First-principles data

Ag-In compound AgIn5 (#123), (110) facet, thickness t = 6.9 Å
functional: hybrid DFT (HSE06)
theoretical band gap: 0.00 eV